{"compound": "TiBa2LiO6", "space_group": "Fm-3m, cubic", "method": "SOGGA", "remark": "doubtful", "cell volume [Å³]": 512.9, "number of formula units Z": 4}
{"compound": "CrIr2Rh", "space_group": "I-4m2", "method": "MACE-MPA-0 (machine-learned potential)", "unit cell volume [Å³]": 111.3, "number of formula units Z": 2, "volume per atom [Å³]": 13.91}